When Y3Au2In (P4/mmm) is calculated with HSE06 (remark: without LO-TO splitting), the highest Γ-point phonon frequency is 170 cm^-1.
When cadmium vacancy hopping in CdGaSbS (R3m) (ion charge: 2, path: the easiest) is calculated with r2SCAN+rVV10 on a learned potential's paths, the migration barrier is 0.81 eV.
When Li3SeO4F (P-43m) is calculated with PBEsol, the V/N is 11.1 Å3/atom.
When substitutional magnesium on the zinc site (Mg_Zn) in Mn6ZnGeN2 (P4/mmm) (site fraction 1/4) is calculated with r²SCAN (remark: doubtful), the unit cell dimension a is 4.005 Å, the lattice parameter c is 7.952 Å, the mean distance between the dopant and its 12 nearest neighbours is 2.884 Å and the atomic volume change ΔΩ/Ω_0 is 0.740 %.